First-principles data

Q: What does r²SCAN+rVV10 give for Ti2CoCu (P4mm) (remark: another spin order may be lower)?
A: The total magnetic moment is 1.08 μB/formula unit.

Q: What does PBEsol give for LuHf3Be4Ge4 (P-6m2)?
A: The total magnetic moment is 0.00 μB/formula unit.

Task: estimate the r²SCAN+U result for SnV$_{6}$O$_{12}$ (P$\bar{1}$, No. 2).
Answer: total magnetic moment 8.00 μB/formula unit

Q: What does r2SCAN give for Ca2Ga2O5 (Ima2)?
A: The total magnetic moment is 0.00 μB/formula unit.

Q: What does BLYP give for KMnCl$_{3}$ (potassium manganese chloride) (P4/mbm, No. 127) (remark: not the ground state)?
A: The total magnetic moment is 5.0 μB/formula unit.

Q: What does PBE give for HfGeN$_{2}$ (R3m, No. 160)?
A: The total magnetic moment is 0.00 μB/formula unit.

Task: estimate the LDA result for MnCo (Pm$\bar{3}$m, No. 221).
Answer: total magnetic moment 3.90 μB/formula unit

Task: estimate the r2SCAN result for Pd$_{5}$AgSn$_{3}$ (P6$_{3}$/mcm, No. 193).
Answer: total magnetic moment 0.00 μB/formula unit

Q: What does r2SCAN give for Li$_{3}$MnGa$_{4}$ (I4/mmm, No. 139)?
A: The total magnetic moment is 0.00 μB/formula unit.

Q: What does HSE06 give for CuAlSeS (I212121)?
A: The total magnetic moment is 0.00 μB/formula unit.

Q: What does r²SCAN+U+rVV10 give for VOCl$_{2}$ (vanadium oxydichloride) (Imm2, No. 44)?
A: The total magnetic moment is 0.00 μB/formula unit.

Task: estimate the r2SCAN result for Na$_{3}$Lu$_{4}$AuO$_{8}$ (R$\bar{3}$m, No. 166).
Answer: total magnetic moment 0.00 μB/formula unit

Task: estimate the HSE12 result for MnPd$_{2}$Co (I4/mmm, No. 139) (remark: another spin order may be lower).
Answer: total magnetic moment 7.12 μB/formula unit

Task: estimate the PBEsol result for Li$_{3}$YPt$_{2}$In$_{2}$ (R3m, No. 160).
Answer: total magnetic moment 0.00 μB/formula unit

Q: What does PBEsol give for BiVO$_{3}$ (R3m, No. 160) (remark: another spin order may be lower)?
A: The total magnetic moment is 2.00 μB/formula unit.

Q: What does rev-vdW-DF2 give for Cr$_{4}$OSe$_{3}$Cl$_{4}$ (Pmm2, No. 25) (remark: another spin order may be lower)?
A: The total magnetic moment is 12.04 μB/formula unit.